Sr3Cr2O6 (I4/mmm) was studied in r²SCAN, where its volume of the unit cell (22 atoms) equals 299.5 Å³ and its volume per atom equals 13.61 Å³.
Ga2SeS (P1) was studied in PET-OMat-S+D3(BJ) (machine-learned potential), where its volume of the unit cell equals 277.4 Å³, its number of formula units Z equals 3 and its volume per atom equals 23.11 Å³.
PbInIO6 (P312) was studied in HSE06, where its volume of the unit cell (9 atoms) equals 134.9 Å³ and its volume per atom equals 14.99 Å³.
Pd6NiSb (C2/m) was studied in r²SCAN, where its volume of the unit cell equals 242.7 Å³ and its number of formula units Z equals 2.
Within r²SCAN, BiMoNb5Sb (Pmm2) is found to have a volume of the unit cell (8 atoms) of 147.2 Å³.
TiSi5Mo2Ru4 (I4/mmm) was studied in PBEsol, where its volume of the unit cell equals 312.4 Å³ and its number of formula units Z equals 2.
Within r²SCAN, MgTeO4 (I-4) is found to have a volume of the unit cell of 262.9 Å³, a number of formula units Z of 2 and a volume per atom of 21.91 Å³.
Within r²SCANh, Cd4As2I3 (Pa-3) is found to have a volume of the unit cell (Z = 8) of 2259 Å³.